Calculated properties

Within DFT (r2SCAN), YCo2Ga3 (P6/mmm) is found to have an electrons per atom (filled shells, Ga 4p) of 2.4 and a band centre from the Fermi level (filled shells, Ga 4p) of -3.84 eV.
BaCa2Al2Ge2 (Immm) was studied in DFT (r2SCAN), where its electrons per atom (filled shells, Ge 4p) equals 3.8 and its band centre from the Fermi level (filled shells, Ge 4p) equals -1.96 eV.